| Crystal | Space group | Functional | Remark | Result |
|---|---|---|---|---|
| Zr2Ba3S7 | I4/mmm | HSE06 with spin–orbit coupling | - | relaxation-time-normalized electrical conductivity of the undoped crystal parallel to the a axis at 600 K 9.4e-05 ×10¹⁸ per Ω m s; relaxation-time-normalized electrical conductivity of the undoped crystal parallel to the a axis at 900 K 0.0097 ×10¹⁸ per Ω m s; undoped conductivity σ along lattice vector c divided by scattering time τ at 600 K 1.1e-05 ×10¹⁸ per Ω m s; undoped conductivity σ along lattice vector c divided by scattering time τ at 900 K 0.00072 ×10¹⁸ per Ω m s |
| SrCaZnSbAs | Cmc21 | r²SCAN with spin–orbit coupling | The undoped crystal's own electrons and holes change the coefficient by 10 μV/K or more up to 10¹⁸ per cm³ at 900 K, and the second set's often at heavier doping and lower temperature too. Those values hang on the gap, and on giving electrons and holes the same relaxation time. r2SCAN usually makes a gap too narrow. HSE06 gives these bands a gap of 0.83 eV | relaxation-time-normalized electrical conductivity of the undoped crystal parallel to the a axis at 300 K 9.5e-06 ×10¹⁸ per Ω m s; relaxation-time-normalized electrical conductivity of the undoped crystal parallel to the a axis at 600 K 0.012 ×10¹⁸ per Ω m s; relaxation-time-normalized electrical conductivity of the undoped crystal parallel to the a axis at 900 K 0.17 ×10¹⁸ per Ω m s; intrinsic b-axis conductivity per unit relaxation time (σ_b/τ) at T = 300 K 2.5e-06 ×10¹⁸ per Ω m s; intrinsic b-axis conductivity per unit relaxation time (σ_b/τ) at T = 600 K 0.0033 ×10¹⁸ per Ω m s; intrinsic b-axis conductivity per unit relaxation time (σ_b/τ) at T = 900 K 0.049 ×10¹⁸ per Ω m s |
| HgCdS2 | Pna21 | r²SCAN with spin–orbit coupling | The undoped crystal's own electrons and holes change the coefficient by 10 μV/K or more up to 10¹⁹ per cm³ at 900 K, and the second set's often at heavier doping and lower temperature too. Those values hang on the gap, and on giving electrons and holes the same relaxation time. r2SCAN usually makes a gap too narrow. HSE06 gives these bands a gap of 1.33 eV | intrinsic conductivity normalised by the relaxation time τ at 600 K 0.0042 ×10¹⁸ per Ω m s; intrinsic conductivity normalised by the relaxation time τ at 900 K 0.079 ×10¹⁸ per Ω m s |
| Sn5CaSe6 | C2/m | r²SCAN with spin–orbit coupling | The undoped crystal's own electrons and holes change the coefficient by 10 μV/K or more up to 10¹⁹ per cm³ at 600 K and up to 10¹⁹ at 900 K, and the second set's often at heavier doping and lower temperature too. Those values hang on the gap, and on giving electrons and holes the same relaxation time. r2SCAN usually makes a gap too narrow. HSE06 gives these bands a gap of 0.35 eV | undoped electrical conductivity over relaxation time along the best-conducting direction at 300 K 0.012 ×10¹⁸ per Ω m s; undoped electrical conductivity over relaxation time along the best-conducting direction at 600 K 0.39 ×10¹⁸ per Ω m s; undoped electrical conductivity over relaxation time along the best-conducting direction at 900 K 1.9 ×10¹⁸ per Ω m s; intrinsic conductivity per relaxation time σ/τ at 300 K along the second most conductive axis 0.0096 ×10¹⁸ per Ω m s; intrinsic conductivity per relaxation time σ/τ at 600 K along the second most conductive axis 0.32 ×10¹⁸ per Ω m s; intrinsic conductivity per relaxation time σ/τ at 900 K along the second most conductive axis 1.6 ×10¹⁸ per Ω m s |